According to r²SCAN, the B–B complex (B(Be)–B(Be)) in wurtzite beryllium monoxide (P6₃mc) (remark: the host may rearrange around B_Be–B_Be(-4); B_Be–B_Be(-4) may not be converged) has an E(-2/-4) - E_VBM of 7.06 eV.
According to r2SCAN with HSE06 band edges, vanadium substituting for Li in α-dilithium oxide has an E(+1/0) - E_VBM of 4.73 eV, an E_CBM - E(+1/0) of 1.93 eV, an E(0/-1) - E_VBM of 5.76 eV and an E_CBM - E(0/-1) of 0.90 eV.
At the r2SCAN+rVV10 with HSE06 band edges level, Se substituting for P (Se(P)) in Ba₃Sn₂P₄ (P2₁/c) (4e site (0.07, 0.68, 0.2)) (remark: further charges may be stable) shows an E(+1/-1) - E_VBM of 1.28 eV and an E_CBM - E(+1/-1) of 0.07 eV.
At the DD-RSH-CAM level, the Te vacancy (V(Te)) in Cu₂HgSiTe₂Se₂ (C2) shows an E(0/-1) - E_VBM of 0.91 eV and an E_CBM - E(0/-1) of 0.18 eV.
At the HSE level, Zr substituting for Y (Zr(Y)) in diyttrium trisulfide (Pnma) (on the 4c site with fractional coordinates (0.01, 0.25, 0.19)) shows an E(+1/0) - E_VBM of 1.43 eV and an E_CBM - E(+1/0) of 0.02 eV.
According to HSE, Mg substituting for Li (Mg(Li)) in lithium calcium germanate (I4̄2m) has an E(+1/-1) - E_VBM of 5.39 eV and an E_CBM - E(+1/-1) of 0.78 eV.
At the r2SCAN with HSE06 band edges level, B on Si's site in K2Si2O5 (Cc) (site 4a at 0.34 0.48 0.64) shows an E(+1/0) - E_VBM of 0.34 eV, an E_CBM - E(+1/0) of 5.83 eV, an E(0/-1) - E_VBM of 2.19 eV and an E_CBM - E(0/-1) of 3.98 eV.
According to r2SCAN+rVV10 with HSE06 band edges, the Tb vacancy (V(Tb)) in Cs₃Tb₂DyS₆ (C2/m) (remark: further charges may be stable; 4f levels left out) has an E(+3/+1) - E_VBM of 0.50 eV, an E_CBM - E(+3/+1) of 2.50 eV, an E(+1/-2) - E_VBM of 1.19 eV, an E_CBM - E(+1/-2) of 1.80 eV, an E(-2/-3) - E_VBM of 1.51 eV and an E_CBM - E(-2/-3) of 1.48 eV.
At the PBE0 level, the C–Li complex (C(O)–Liᵢ) in monoclinic hafnium(IV) oxide (P2₁/c) (remark: at or just beyond a band edge in HSE06) shows an E(-1/-3) - E_VBM of 6.26 eV and an E_CBM - E(-1/-3) of 0.19 eV.
According to r2SCAN with HSE06 band edges, Mg on Ge's site in MgGeN2 (I-42d) (remark: further charges may be stable) has an E(-1/-2) - E_VBM of 1.83 eV and an E_CBM - E(-1/-2) of 2.13 eV.
At the HSE level, Be substituting for B (Be(B)) in Sr₆CaHf(BO₃)₆ (R3̄) shows an E(+1/-1) - E_VBM of 1.50 eV and an E_CBM - E(+1/-1) of 4.96 eV.
According to DD-RSH-CAM, N substituting for O (N(O)) in devitrite (Na₂Ca₃Si₆O₁₆) (lattice site 2i, frac. coords [0.28, 0.02, 0.54]) has an E(+1/0) - E_VBM of 0.66 eV, an E_CBM - E(+1/0) of 8.13 eV, an E(0/-1) - E_VBM of 4.46 eV and an E_CBM - E(0/-1) of 4.33 eV.
According to r2SCAN with HSE06 band edges, O vacancy in BiVO4 (Pbcn) (site 8d at 0.15 0.31 0.04) (remark: further charges may be stable) has an E(+2/+1) - E_VBM of 2.98 eV and an E_CBM - E(+2/+1) of 0.75 eV.
According to DD-RSH-CAM, interstitial H in Ba2Mg3F10 (C2/m) has an E(+1/-1) - E_VBM of 9.01 eV and an E_CBM - E(+1/-1) of 4.40 eV.
According to r²SCAN, an O self-interstitial (Oᵢ) in a-O₀.₄₅₄₅Hf₀.₁₈₁₈Si₀.₁₈₁₈N₀.₁₈₁₈ (arithmetic mean over sites) (remark: the same calculation in HSE06 failed its lab check in oxides; a learned potential made the glass) has an E(+1/0) - E_VBM of 0.21 eV, an E(0/-1) - E_VBM of 1.10 eV, an E(-1/-2) - E_VBM of 0.70 eV and an E(0/-2) - E_VBM of 0.90 eV.
According to r²SCAN, B substituting for Si (B(Si)) in beta-trisilicon tetranitride has an E(0/-1) - E_VBM of 0.34 eV.
According to DD-RSH-CAM, the Se vacancy (V(Se)) in wurtzite magnesium selenide (P6₃mc) (remark: further charges may be stable) has an E(+2/0) - E_VBM of 2.83 eV, an E_CBM - E(+2/0) of 1.80 eV, an E(0/-1) - E_VBM of 4.48 eV and an E_CBM - E(0/-1) of 0.15 eV.
According to HSE, N substituting for Te (N(Te)) in ScSb₃Te₆ (R3̄m) (9e site (0.5, 0, 0)) has an E(0/-1) - E_VBM of 0.00 eV and an E_CBM - E(0/-1) of 1.02 eV.
According to r2SCAN with HSE06 band edges, a Bi-on-Sc antisite (Bi(Sc)) in bismuth scandium oxide (R3c) (remark: further charges may be stable) has an E(+2/0) - E_VBM of 1.59 eV and an E_CBM - E(+2/0) of 2.69 eV.
At the HSE level, the Hg vacancy (V(Hg)) in ordered Mg₀.₅Hg₀.₅SnP₂ (I4̄) (remark: further charges may be stable) shows an E(+2/+1) - E_VBM of 0.50 eV, an E_CBM - E(+2/+1) of 0.85 eV, an E(+1/-2) - E_VBM of 0.65 eV and an E_CBM - E(+1/-2) of 0.70 eV.
According to HSE, N substituting for O (N(O)) in ordered Hf₀.₈₇₅Ti₀.₁₂₅O₂ (P1) (position 1a, x/a = 0.88, y/b = 0.13, z/c = 0.76) (remark: further charges may be stable) has an E(+3/+2) - E_VBM of 1.52 eV, an E_CBM - E(+3/+2) of 3.23 eV, an E(+2/-1) - E_VBM of 1.59 eV and an E_CBM - E(+2/-1) of 3.16 eV.
At the r2SCAN with HSE06 band edges level, Si substituting for As (Si(As)) in Li₄InAsO₆ (C2) (remark: further charges may be stable) shows an E(0/-1) - E_VBM of 1.63 eV and an E_CBM - E(0/-1) of 3.27 eV.
At the r2SCAN+rVV10 with HSE06 band edges level, Eu substituting for Hg (Eu(Hg)) in mercury(II) hydroxide nitrate (P2₁/c) shows an E(+1/0) - E_VBM of 3.12 eV, an E_CBM - E(+1/0) of 0.66 eV and an E(0/-1) - E_VBM of 3.25 eV.
According to DD-RSH-CAM, Li substituting for Sr (Li(Sr)) in Sr₂Ge₃O₈ (C2/m) has an E(0/-1) - E_VBM of 2.30 eV and an E_CBM - E(0/-1) of 4.17 eV.